Calculated properties

| Compound | Space group | Method | Sommerfeld coefficient γ [mJ/(mol K²)] |
|---|---|---|---|
| NbBi₄ | #124 | PBEsol with the coupling to phonons | 7.79 |
| NaPd₂Sb | #225 | PBEsol with the coupling to phonons | 6.94 |
| LiTaB₄ | #191 | PBEsol with the coupling to phonons | 2.01 |
| LiRh₆SiB₃ | #187 | PBEsol with the coupling to phonons | 23.64 |
| BaSrPt | #160 | PBEsol with the coupling to phonons | 3.11 |
| LaTh₂ | #71 | PBEsol with the coupling to phonons | 18.57 |
| Th2PbSb | R-3m | PBEsol with the coupling to phonons | 7.29 |
| ZrSiS | P4/nmm | PBEsol with the coupling to phonons | 1.14 |
| Mo2TcB2 | P4/mbm | PBEsol with the coupling to phonons | 16.82 |
| SrAu₄Cd₂ | #139 | PBEsol with the coupling to phonons | 5.98 |
| YAl | #221 | PBEsol with the coupling to phonons | 1.92 |
| BaCaAl₂Si₂ | #187 | PBEsol with the coupling to phonons | 6.86 |
| SrRh3Ga2 | P6/mmm | PBEsol with the coupling to phonons | 11.72 |
| Pt4CuGaGe | P4/mmm | PBEsol with the coupling to phonons | 4.86 |
| Yb₂IrIn₈ | #123 | PBEsol with the coupling to phonons | 13.65 |
| LaIr2Ge2 | I4/mmm | PBEsol with the coupling to phonons | 5.00 |